We ran GGA-PBEsol on rhombohedral MgGeTe<sub>2</sub> [R-3m, #166] and found that its unit cell volume (hexagonal axes, Z = 3) is 312.5 Å³. When Mg7Si4O14(OH)2 [C2] is calculated with optB86b-vdW, the unit cell volume (Z = 2) is 546.9 Å³ and the volume per atom is 9.430 Å³. When TaRh2Al [P4/mmm] is calculated with BEEF-vdW, the unit cell volume (4 atoms) is 59.27 Å³. We ran r²SCAN on orthorhombic Sc<sub>2</sub>TiN<sub>3</sub> [Immm, #71] and found that its unit cell volume is 127.5 Å³ and its number of formula units Z is 2. We ran r²SCAN on cubic YC<sub>6</sub> [Pm-3m, #221] (remark: doubtful) and found that its unit cell volume (7 atoms) is 66.92 Å³ and its volume per atom is 9.561 Å³. When La2Ni2AsSb [Amm2] is calculated with r²SCAN, the unit cell volume is 266.9 Å³, the number of formula units Z is 2 and the volume per atom is 22.24 Å³. We ran r²SCAN on rhombohedral B<sub>13</sub>C<sub>2</sub> [R-3m, #166] and found that its unit cell volume (hexagonal axes) is 333.9 Å³ and its number of atoms in the cell is 45. When monoclinic Cr<sub>2</sub>O<sub>3</sub>F [P2<sub>1</sub>, #4] is calculated with r²SCAN+U, the unit cell volume is 119.5 Å³, the number of formula units Z is 2 and the volume per atom is 9.960 Å³. When tetragonal Co<sub>2</sub>TlS<sub>2</sub> [I4/mmm, #139] is calculated with rev-vdW-DF2, the unit cell volume is 175.3 Å³ and the number of atoms in the cell is 10. When hexagonal LiSnF<sub>3</sub> [P6<sub>3</sub>mc, #186] is calculated with HSE06+D3, the unit cell volume is 134.0 Å³, the number of atoms in the cell is 10 and the volume per atom is 13.40 Å³. When tetragonal Co<sub>2</sub>PdNi<sub>2</sub> [I4/mmm, #139] is calculated with r²SCAN, the unit cell volume (10 atoms) is 116.1 Å³. We ran LDA on Si2Se [P21/m] and found that its unit cell volume is 131.2 Å³, its number of formula units Z is 2 and its volume per atom is 21.87 Å³. We ran r²SCAN-L on rhombohedral VB<sub>2</sub> [R-3m, #166] and found that its unit cell volume (hexagonal axes, Z = 3) is 79.56 Å³. We ran RPBE on rutile TaO<sub>2</sub> [P4<sub>2</sub>/mnm, #136] and found that its unit cell volume is 73.25 Å³, its number of atoms in the cell is 6 and its volume per atom is 12.21 Å³. When orthorhombic Ti<sub>2</sub>GaAl<sub>3</sub> [Cmmm, #65] is calculated with LDA, the unit cell volume is 180.4 Å³ and the number of formula units Z is 2. When La3InTe5 [Cmcm] is calculated with r²SCAN+rVV10, the unit cell volume (36 atoms) is 1378 Å³ and the volume per atom is 38.28 Å³. When YSe2 [P-1] is calculated with r²SCAN, the unit cell volume is 159.6 Å³ and the number of atoms in the cell is 6. When Mg5ZrAu6 [Immm] is calculated with r²SCAN, the unit cell volume (24 atoms) is 433.9 Å³ and the volume per atom is 18.08 Å³. We ran LDA on CdI2-type VBr<sub>2</sub> (remark: not the ground state) and found that its unit cell volume (3 atoms) is 70.40 Å³ and its volume per atom is 23.47 Å³. We ran r²SCAN on cubic Ba<sub>3</sub>ScO [Pm-3m, #221] and found that its unit cell volume (5 atoms) is 175.1 Å³. We ran HSE on trigonal Ca<sub>2</sub>LaS<sub>3</sub> [P-3m1, #164] and found that its unit cell volume (Z = 1) is 142.7 Å³ and its volume per atom is 23.78 Å³. When rhombohedral Sn<sub>2</sub>O<sub>3</sub>H<sub>2</sub> [R-3, #148] is calculated with SevenNet-0+D3(BJ) (machine-learned potential) (remark: doubtful: the cells may differ in a second way, such as a distortion that only some of them made, so their differences needn't come from the stated change), the unit cell volume (hexagonal axes) is 1125 Å³, the number of formula units Z is 12 and the volume per atom is 13.39 Å³. We ran r²SCAN on B2 NiZn and found that its unit cell volume (Z = 1) is 23.14 Å³. When triclinic C<sub>7</sub>H<sub>14</sub>O<sub>2</sub>Cl<sub>2</sub> [P1, #1] is calculated with r²SCAN+rVV10, the unit cell volume is 232.8 Å³, the number of formula units Z is 1 and the volume per atom is 9.310 Å³.